DFT results

compound & symmetry & method & result \\
\hline
Fe6Co5Ni & Immm & GGA-PBEsol & conventional cell volume (Z = 2) 263.6 Å³ \\
Cs3Co2(ClO4)Cl6 & Cmm2 & r2SCAN+U+rVV10 & conventional cell volume (32 atoms) 786.2 Å³ \\
Bi2 Ge3 O9 & P6$_3$/m & r²SCAN & conventional cell volume 420.6 Å³; number of formula units Z 2 \\
K2 O6 P2 Zn1 & P$\bar{4}$2$_1$m & r²SCAN & conventional cell volume (Z = 2) 327.1 Å³ \\
Mo2Ru3Ag3 & Amm2 & GGA-PBEsol & conventional cell volume 239.5 Å³; number of formula units Z 2; volume per atom 14.97 Å³ \\
KNi2TeSe & I4mm & r²SCAN & conventional cell volume 220.5 Å³; number of atoms in the cell 10 \\
TiSe & P-6m2 & PW91 & conventional cell volume 35.37 Å³; number of atoms in the cell 2 \\
Cs1 Se5 Ti1 U1 & Pmma & r2SCAN+rVV10 & conventional cell volume 438.4 Å³; number of formula units Z 2 \\
PtPdSi & F-43m & GGA-PBE & conventional cell volume 189.0 Å³; number of atoms in the cell 12 \\
La2 Pd1 Pt3 Sn4 & P$\bar{4}$m2 & r²SCAN & conventional cell volume 227.3 Å³; number of formula units Z 1 \\
ScOs2 & P63/mmc & MS2 & conventional cell volume (Z = 4) 195.5 Å³ \\
Ge1 Hf1 Pd1 & P$\bar{6}$m2 & WC & conventional cell volume 49.83 Å³; number of atoms in the cell 3 \\